DFT results

* Li5Ca3Zn2 [P4/mbm, #127]: r2SCAN with the coupling to phonons Sommerfeld coefficient γ in r2SCAN, with any correction for spin-orbit coupling 19.98 mJ/(mol K²)
* Sc3C2O [P-3m1, #164], spin-orbit: if heavy: r2SCAN with the coupling to phonons Sommerfeld coefficient γ in r2SCAN, with any correction for spin-orbit coupling 5.21 mJ/(mol K²)